When γ-Nb$_{4}$N$_{3}$ is calculated with GGA-PBEsol, the unit-cell volume (Z = 2) is 163.0 Å³ and the volume per atom is 11.64 Å³.
When the indium gallium phosphide In$_{4}$GaP$_{5}$ (space group I$\bar{4}$m2) is calculated with HSE, the unit-cell volume is 491.6 Å³ and the number of formula units Z is 2.
When ZnCoP2O7 (space group P1) is calculated with SevenNet-l3i5 (machine-learned potential), the unit-cell volume (Z = 1) is 129.1 Å³ and the volume per atom is 11.74 Å³.
When calcium nickel nitride (space group P4$_{2}$/mmc) is calculated with r²SCAN, the unit-cell volume is 87.48 Å³, the number of atoms in the cell is 6 and the volume per atom is 14.58 Å³.
When SnSe3 (space group P4/nmm) is calculated with GGA-PBEsol (remark: doubtful: it relaxed to a cell whose proportions differ from the given one's by over 8%), the unit-cell volume (8 atoms) is 194.5 Å³.
We ran HSE on NiZn2Al6 (space group P-62m) and found that its unit-cell volume is 137.9 Å³ and its number of atoms in the cell is 9.
When the copper gold indium antimonide CuAu$_{3}$InSb (space group R3m) is calculated with GGA-PBEsol, the unit-cell volume (hexagonal axes, 18 atoms) is 337.1 Å³ and the volume per atom is 18.73 Å³.
When Zn2Ga2N2SO (space group Pm) is calculated with SevenNet-l3i5 (machine-learned potential), the unit-cell volume (8 atoms) is 110.7 Å³.
When the tungsten germanide WGe (space group P2$_{1}$3) is calculated with SevenNet-l3i5 (machine-learned potential), the unit-cell volume is 124.1 Å³ and the number of formula units Z is 4.
When fluorite-type cobalt disilicide (space group Fm$\bar{3}$m) is calculated with r²SCAN, the unit-cell volume is 150.0 Å³ and the number of formula units Z is 4.
We ran GGA-PBEsol on SnO2 (space group P3221) and found that its unit-cell volume is 150.1 Å³ and its number of atoms in the cell is 9.
When Sc3AsSe2 (space group C2/m) is calculated with PET-OMAD-S (machine-learned potential), the unit-cell volume (Z = 2) is 236.3 Å³.
When PbZn$_{2}$Se$_{2}$Te (space group Immm) is calculated with PET-OMAD-S (machine-learned potential), the unit-cell volume is 283.7 Å³, the number of formula units Z is 2 and the volume per atom is 23.64 Å³.
When ZnCdMnNbO$_{6}$ (space group P1) is calculated with r2SCANh, the unit-cell volume is 112.2 Å³ and the number of formula units Z is 1.
When disilver carbonate (space group P6$_{3}$/mmc) is calculated with PET-OMAD-S+D3(BJ) (machine-learned potential), the unit-cell volume is 155.3 Å³ and the number of formula units Z is 2.
When RbMgCuSe2 (space group Cmme) is calculated with MS-B86bl, the unit-cell volume is 579.1 Å³ and the number of atoms in the cell is 20.
When arsenous iodide (space group R$\bar{3}$) is calculated with MS2, the unit-cell volume (hexagonal axes, Z = 6) is 999.6 Å³ and the volume per atom is 41.65 Å³.
We ran PET-OMat-S (machine-learned potential) on the molybdenum manganese nitride MoMnN (space group P2/c) and found that its unit-cell volume (Z = 4) is 133.1 Å³ and its volume per atom is 11.09 Å³.
When intermetallic PtCu$_{2}$Al$_{3}$ (space group P4/mmm) is calculated with DFT-LDA, the unit-cell volume (Z = 1) is 78.53 Å³.
When CaFe2Si2 (space group I4/mmm) is calculated with r²SCAN, the unit-cell volume is 156.1 Å³ and the number of formula units Z is 2.
When the cobalt platinum silicide CoPt$_{2}$Si$_{6}$ (space group Immm) is calculated with GGA-PBE, the unit-cell volume is 271.4 Å³ and the number of formula units Z is 2.
We ran HSE on the strontium calcium yttrium oxide SrCa$_{3}$Y$_{2}$O$_{6}$ (space group Cm) and found that its unit-cell volume is 340.7 Å³ and its number of formula units Z is 2.
We ran MACE-MPA-0 (machine-learned potential) on the tantalum niobium nitride Ta$_{2}$NbN$_{3}$ (space group P$\bar{6}$2m) and found that its unit-cell volume is 67.26 Å³ and its number of atoms in the cell is 6.
We ran r²SCAN on the yttrium copper oxide YCuO$_{3}$ (space group Pnma) and found that its unit-cell volume (20 atoms) is 225.0 Å³.
We ran PET-OMat-S (machine-learned potential) on CuCo2AlO4 (space group C2/m) and found that its unit-cell volume is 162.4 Å³, its number of atoms in the cell is 16 and its volume per atom is 10.15 Å³.
When the calcium aluminum oxide Ca$_{3}$AlO (space group Pm$\bar{3}$m) is calculated with HSE, the unit-cell volume (Z = 1) is 113.2 Å³ and the volume per atom is 22.64 Å³.
We ran r²SCAN on the lithium calcium chromium nitride Li$_{3}$CaCrN$_{3}$ (space group R$\bar{3}$) and found that its unit-cell volume (hexagonal axes, 48 atoms) is 517.9 Å³ and its volume per atom is 10.79 Å³.
We ran HSE06+D3 on Na3AlP2 (space group Ibam) and found that its unit-cell volume (Z = 4) is 489.4 Å³ and its volume per atom is 20.39 Å³.
We ran r2SCAN+rVV10 on BaCaPb2Cl8 (space group Pmmm) and found that its unit-cell volume is 338.8 Å³ and its number of atoms in the cell is 12.
When the barium nickel iridium silicide BaNiIrSi$_{2}$ (space group I$\bar{4}$m2) is calculated with SCAN+rVV10, the unit-cell volume (Z = 2) is 196.4 Å³.
When the cesium rubidium calcium arsenide CsRbCa$_{2}$As$_{2}$ (space group P4mm) is calculated with HSE, the unit-cell volume is 218.4 Å³ and the number of formula units Z is 1.
We ran DFT-LDA on CaCd (space group R-3m) and found that its unit-cell volume (hexagonal axes, Z = 3) is 151.7 Å³.